Calculated properties

Formula & Space group & Theory & Result \\
\hline
Zn$_{5}$GaSn & P4/mmm & HSE06 & volume of the unit cell 130.0 Å³; number of formula units Z 1; volume per atom 18.56 Å³ \\
BeHg$_{2}$Se$_{2}$Te & Imm2 & CAM-B3LYP & volume of the unit cell 320.7 Å³; number of atoms in the cell 12 \\
NiCuZn2 & Pmmm & PBEsol & volume of the unit cell 47.52 Å³; number of atoms in the cell 4 \\
AlB2-type LuB$_{2}$ & - & PET-OMat (a learned potential that was trained on PBE), at its own relaxed structure and not DFT's & volume of the unit cell 33.81 Å³; number of formula units Z 1 \\
Zr$_{4}$Pt$_{5}$Sn$_{4}$ & P$\bar{4}$3m & r²SCAN & volume of the unit cell 269.9 Å³; number of formula units Z 1 \\
ScTiN$_{2}$ & P4/mmm & PBEsol & volume of the unit cell (4 atoms) 40.46 Å³ \\
NaMn$_{2}$FeO$_{6}$ & Cm & PBE & volume of the unit cell (40 atoms) 442.4 Å³ \\
Hf$_{2}$Nb$_{2}$In & I4/mmm & PET-OMat-S (machine-learned potential) & volume of the unit cell 205.3 Å³; number of atoms in the cell 10 \\
K2HoF5 & Pnma & r2SCAN+rVV10 & volume of the unit cell (32 atoms) 492.2 Å³ \\
WSO$_{6}$ & Cmmm & r²SCAN & volume of the unit cell 571.1 Å³; number of formula units Z 6 \\
TaCrAl & Amm2 & r²SCAN & volume of the unit cell 353.8 Å³; number of atoms in the cell 24 \\
TiO$_{2}$ & P3$_{1}$21 & r²SCAN & volume of the unit cell 177.1 Å³; number of atoms in the cell 9 \\